First-principles data

Cd5 Hg1 S3 Se3 (Cm)
functional: MACE-MPA-0 (machine-learned potential)
cell volume: 680.6 Å³
number of atoms in the cell: 24
volume per atom: 28.36 Å³

CsLiZn2Cl6 (C2/c)
functional: r2SCAN+rVV10
cell volume: 1056 Å³
number of atoms in the cell: 40

Ir1 P4 Pt3 Sr4 (R3)
functional: r2SCAN meta-GGA
cell volume (hexagonal axes, Z = 3): 780.8 Å³

Ba3 Er2 P4 S16 (Pbcn)
functional: r2SCAN+D3
cell volume (Z = 4): 2446 Å³

Mo2 N35 W32 (Cmmm)
functional: r2SCAN meta-GGA
cell volume: 1586 Å³
number of formula units Z: 2

ZrSi2N4 (R3m)
functional: PET-MAD-S 1.6 (machine-learned potential)
cell volume (hexagonal axes): 441.1 Å³
number of formula units Z: 6

Au2 Pt1 Zn4 (R-3m)
functional: r2SCAN+SOC
cell volume (hexagonal axes, Z = 3): 338.3 Å³

Cu3 O8 Ta2 (P-1)
functional: r2SCAN+U
cell volume (13 atoms): 149.9 Å³